Calculated properties

* Cd1 F5 Ga1 [Immm]: r²SCAN net magnetic moment μ 0.0 μB per atom
* Al6 Au2 Si1 [P-62m]: GGA-PBEsol net magnetic moment μ 0.0 μB per atom
* Cl1 H1 O2 Te1 [P212121]: r²SCAN+D4 net magnetic moment μ 0.0 μB per atom
* double perovskite Ba2CdTeO6: r²SCAN net magnetic moment μ 0.0 μB per atom
* H2 K1 Pt1 [P4/mmm]: r²SCAN net magnetic moment μ 0.0 μB per atom
* Fe8 Ge1 [R-3]: r²SCAN net magnetic moment μ 2.3 μB per atom
* Hf2 Se2 Ta3 [I4/mmm]: vdW-DF3-opt2 net magnetic moment μ 0.0 μB per atom
* hafnium trihydride (HfH3) [Fm-3m]: r²SCAN net magnetic moment μ 0.0 μB per atom